Calculated properties

According to r²SCAN, NbRhPdAu (I-4m2) has an average interband ε₂ between 800 and 2500 nm of 23.
At the r²SCAN level, the Mn-Ir-Pt-Ga compound MnIrPtGa (#119) shows an average interband ε₂ between 800 and 2500 nm of 31.